Simulation summary

Formula, Symmetry, Functional, Result
rocksalt SnTe, -, r²SCAN, conventional cell volume (8 atoms) 259.4 Å³
Zr7O10(NO)F9, #158, HSE06, volume of the unit cell (56 atoms) 768.3 Å³; volume per atom 13.72 Å³
Ta3NbAs2P2, #8, r²SCAN, unit-cell volume 265.4 Å³; number of formula units Z 2
ordered In0.2Al0.8P, #8, PBEsol+D3(BJ), volume of the unit cell (20 atoms) 416.3 Å³